Calculated properties

Formula, Space group, Case, Theory, Result
wurtz-stannite Ag2CdGeS4, -, -, r2SCAN meta-GGA, hydrostatic charge constant (d_h) 0.7 pC/N; minimum principal converse piezoelectric coefficient d with the field along the polar axis -7.2 pC/N; largest shear piezoelectric strain constant 16.9 pC/N; largest squared coupling factor of the thickness-shear mode 5.7 %
Hf6RhSe2, P-62m, -, r2SCAN meta-GGA, hafnium 5d occupation number per atom 3.1; DOS-weighted average of E − E_F over occupied Hf 5d states -2.38 eV; rhodium 4d occupation number per atom 8.1; DOS-weighted average of E − E_F over occupied Rh 4d states -3.75 eV; selenium 4p occupation number per atom 4.3; DOS-weighted average of E − E_F over occupied Se 4p states -6.01 eV
β-tungsten oxide (O29W10), -, -, rVV10, magnetization M 0.00 Bohr magnetons per atom
palladium diselenide, Pbca, -2% [100] uniaxial strain, DFT (PBEsol), longest Pd–neighbour distance in the first coordination sphere 2.588 angstrom; mean transverse strain ε_trans 0.811 %
Cl5Cu6O8PbSe2, C2/m, -, r2SCAN+U+rVV10, mean-field transition temperature T_MF 122 K; Curie–Weiss θ -36 K; magnon bandwidth W 62 meV; maximum magnon velocity 5.4 km/s; velocity of the slowest spin waves 3.1 km/s
Na2Nb2MoS6, R32, -, r2SCAN meta-GGA, ⟨V_Bader⟩(Na) 9.6 Å3; ⟨V_Bader⟩(Nb) 12.8 Å3; ⟨V_Bader⟩(Mo) 13.8 Å3; ⟨V_Bader⟩(S) 25.1 Å3
Ra5CmO6, C2/m, -, HSE06 hybrid DFT, theoretical electronic band gap 0.00 eV
alpha-molybdenum monoboride, -, -, r2SCAN meta-GGA, imaginary part of the interband dielectric function at 0.5 eV 79; imaginary part of the interband dielectric function at 0.75 eV 68; imaginary part of the interband dielectric function at 1 eV 53; imaginary part of the interband dielectric function at 1.25 eV 40; imaginary part of the interband dielectric function at 1.5 eV 34; imaginary part of the interband dielectric function at 2 eV 29
InLa6Se5, C2/m, -, r2SCAN+rVV10, DOS at the Fermi level 0.47 per eV per atom
beta-hafnium molybdate, -, -, DD-RSH-CAM with spin-orbit coupling, "theoretical DD-RSH-CAM direct–fundamental gap difference E_g,dir − E_g 0.06 eV"
Ba2O6PmSb, Fm-3m, -, r2SCAN meta-GGA, ⟨V_Bader⟩(Ba) 23.7 Å3; ⟨V_Bader⟩(Pm) 14.9 Å3; ⟨V_Bader⟩(Sb) 8.7 Å3; ⟨V_Bader⟩(O) 14.4 Å3
GdO7SbY2, Cmcm, -, r2SCAN shifted to the HSE06 gap, "photon energy at which the direct absorption coefficient reaches 1 μm⁻¹ 5.27 eV; theoretical absorption onset relative to the band gap 0.39 eV; photon energy at which the direct absorption coefficient reaches 10 μm⁻¹ 5.84 eV; coefficient of direct absorption for 589 nm light 0.00 per μm; ideal solar cell efficiency η (thickness L = 0.5 μm, direct absorption) 0.0 %"